DFT results

Compound & Space group & Functional & Result \\
\hline
Mn3RbO8 & C2/m & r²SCAN+U & first-neighbor distance r(Mn–O) 1.60 Å; first-neighbor distance r(Rb–O) 2.96 Å \\
ordered ScSb0.2As0.8 & I4/m & DFT-r2SCAN & first-neighbor distance r(Sc–As) 2.70 Å; first-neighbor distance r(Sc–Sb) 2.79 Å \\
ZnCdAsBr & R3m & r²SCAN+rVV10 & first-neighbor distance r(Zn–As) 2.40 Å; first-neighbor distance r(Cd–As) 2.53 Å; first-neighbor distance r(Cd–Br) 2.80 Å \\
GaAuS2 & I-42d & DFT-r2SCAN & first-neighbor distance r(Ga–S) 2.29 Å; first-neighbor distance r(Au–S) 2.51 Å \\